Simulation summary

With r²SCAN+D4, we obtain for LiSrAl3N4 (space group P-1) a cell volume V (36 atoms) of 409.7 Å³.
Calculations on ordered In<sub>0.5</sub>Ga<sub>0.5</sub>Se (space group P3m1) with r²SCAN+rVV10 yield a cell volume V of 215.0 Å³ and a number of atoms in the cell of 8.
With PBE, we obtain for Na<sub>2</sub>TaNbO<sub>6</sub> (space group P4/mmm) a cell volume V of 125.8 Å³ and a number of formula units Z of 1.
With r²SCAN+rVV10, we obtain for FrCuNpTe<sub>3</sub> (space group Cmcm) a cell volume V of 849.4 Å³ and a number of atoms in the cell of 24.
With r²SCAN+rVV10, we obtain for Sc<sub>2</sub>NiZn (space group Amm2) a cell volume V (Z = 2) of 139.8 Å³.
Calculations on Ba<sub>4</sub>Ge<sub>3</sub>O<sub>10</sub> (space group I4/mmm) with MACE-MPA-0 (machine-learned potential) yield a cell volume V (Z = 2) of 467.0 Å³.
Calculations on Mg<sub>4</sub>PtCuGe<sub>2</sub> (space group P-6m2) with PET-OMat-S (machine-learned potential) yield a cell volume V of 143.5 Å³ and a number of atoms in the cell of 8.
Calculations on HfZrTiN<sub>3</sub> (space group P-6m2) with r²SCAN+SOC yield a cell volume V of 132.9 Å³ and a number of formula units Z of 2.
Calculations on HfZrTaTe<sub>6</sub> (space group Cm) with r²SCAN+rVV10 yield a cell volume V (18 atoms) of 530.1 Å³.
With rev-vdW-DF2, we obtain for Sn<sub>2</sub>Ti<sub>2</sub>SSe<sub>7</sub> (space group P3m1) a cell volume V of 285.1 Å³ and a number of formula units Z of 1.
Calculations on Ti<sub>2</sub>FeIr (space group Fm-3m) with WC yield a cell volume V of 220.8 Å³ and a number of atoms in the cell of 16.
With r2SCAN, we obtain for ZnAl<sub>2</sub>B<sub>2</sub>ON<sub>4</sub> (space group P2<sub>1</sub>) a cell volume V of 194.2 Å³ and a number of atoms in the cell of 20.
Calculations on CrF<sub>3</sub> (chromium trifluoride) (space group R-3c) with r²SCAN+U yield a cell volume V (hexagonal axes) of 278.4 Å³, a number of atoms in the cell of 24 and a volume per atom of 11.60 Å³.
With PBEsol, we obtain for Cd3Zn3S2Se4 (space group Cm) a cell volume V (24 atoms) of 578.2 Å³.
With PBEsol, we obtain for K<sub>2</sub>TlAsBr<sub>6</sub> (space group R3) a cell volume V (hexagonal axes) of 1051 Å³ and a number of formula units Z of 3.
With PET-MAD-S 1.6 (machine-learned potential), we obtain for Na2Ag2SeTe (space group P4mm) a cell volume V of 142.5 Å³ and a number of formula units Z of 1.